Q: What does DFT-PBEsol give for Ge?
A: The cell volume V (8 atoms) is 182.4 Å³.

Q: What does PET-OMat-S (machine-learned potential) give for CsCuSnN2 (space group P-4m2, tetragonal)?
A: The cell volume V (Z = 1) is 105.7 Å³.

Q: What does PET-MAD-S 1.6 (machine-learned potential) give for AgHg2GaS4 (space group I-42m, tetragonal)?
A: The cell volume V is 380.3 Å³, the number of atoms in the cell is 16 and the volume per atom is 23.77 Å³.

Task: estimate the DFT-r2SCAN result for InGa2B2As5 (space group Imm2, orthorhombic).
Answer: cell volume V (20 atoms) 393.6 Å³

Task: estimate the r2SCAN+rVV10 result for Au4I3Br (space group Cm, monoclinic).
Answer: cell volume V (16 atoms) 522.2 Å³

Task: estimate the DFT-r2SCAN result for SrWF6 (space group P312, trigonal).
Answer: cell volume V 134.9 Å³ and number of formula units Z 1

Task: estimate the DFT-r2SCAN result for Fe2Si3 (space group P-4c2, tetragonal).
Answer: cell volume V 234.2 Å³ and number of atoms in the cell 20

Q: What does DFT-r2SCAN give for CsNaLiTaS4 (space group I-4, tetragonal)?
A: The cell volume V (Z = 2) is 446.0 Å³ and the volume per atom is 27.88 Å³.

Q: What does GFN1-xTB (tight binding) give for In4PAs3 (space group Pmm2, orthorhombic)?
A: The cell volume V is 221.3 Å³ and the number of atoms in the cell is 8.

Task: estimate the vdW-DF-cx result for Ti2HfCN2 (space group P3m1, trigonal).
Answer: cell volume V (6 atoms) 62.50 Å³

Task: estimate the PET-OMAD-S (machine-learned potential) result for cubic ScN.
Answer: cell volume V 89.09 Å³ and number of formula units Z 4

Q: What does DFT-PBEsol give for PtCd3 (space group I4/mmm, tetragonal)?
A: The cell volume V is 143.9 Å³ and the number of formula units Z is 2.